Computed values

* InGaN2 (space group Cm): GGA-PBE unit cell volume 221.0 Å³, number of atoms in the cell 16, volume per atom 13.81 Å³
* Ag2Au (space group I4/mmm): HSEsol+SOC cell volume V (6 atoms) 100.6 Å³
* SrRuZnP2 (space group P4/nmm): r²SCAN unit cell volume (10 atoms) 194.0 Å³, volume per atom 19.40 Å³
* Pt2Ni3IrAl6 (space group Amm2): PET-OMat-S (machine-learned potential) cell volume (24 atoms) 317.7 Å³
* Ta4AlSi (space group I422): PET-OMat-S (machine-learned potential) conventional cell volume 200.7 Å³, number of atoms in the cell 12, volume per atom 16.73 Å³
* BaCaZnTe3 (space group Cmcm): r²SCAN unit cell volume (Z = 4) 808.6 Å³
* NiGe (space group Pm-3m): CHGNet 0.3.0 (machine-learned potential) (remark: doubtful: it relaxed to a cell whose proportions differ from the given one's by over 8%) unit cell volume (Z = 1) 26.50 Å³
* MnAu4 (space group C2/m): HSE (remark: not the ground state) cell volume V (10 atoms) 173.4 Å³
* LiSrBO3 (space group P21/c): r2SCAN+D4 unit cell volume (24 atoms) 276.7 Å³
* FeCo3 (space group Pm-3m): r²SCAN conventional cell volume 44.19 Å³, number of formula units Z 1
* Ti2Ni3Rh3 (space group Pmmm): r²SCAN volume of the conventional unit cell 102.4 Å³, number of atoms in the cell 8
* MgAgAs-type ScAuSn: GGA-PBEsol unit cell volume 264.7 Å³, number of formula units Z 4
* calcium ferrite-type NaV2O4: r²SCAN unit-cell volume (Z = 4) 279.2 Å³, volume per atom 9.970 Å³
* Ti2N2ICl (space group Pmma): r2SCAN+rVV10 volume of the conventional unit cell (12 atoms) 264.7 Å³, volume per atom 22.06 Å³
* Cs4Bi3Cl3 (space group Cm): GGA-PBEsol unit cell volume 928.4 Å³, number of atoms in the cell 20
* ScZr4N5 (space group I4/m): PET-MAD-S 1.6 (machine-learned potential) conventional cell volume 239.4 Å³, number of formula units Z 2